{"formula": "Zr2Mn3Be", "sg": "R-3m", "xc": "r2SCAN", "total spin moment [μB per formula unit]": 0.00}
{"formula": "Fe₂NbSb", "sg": "P3m1", "xc": "r²SCAN+rVV10", "remark": "the magnetic order is undecided", "magnetic moment [μB per formula unit]": 2.67}
{"formula": "quasi-skutterudite Ce₃Ru₄Sn₁₃", "xc": "r2SCAN", "total magnetic moment [μB per formula unit]": 0.00}
{"formula": "TbCd3", "sg": "P63/mmc", "xc": "r2SCAN", "remark": "4f moments left out", "total magnetic moment [μB per formula unit]": 0.00}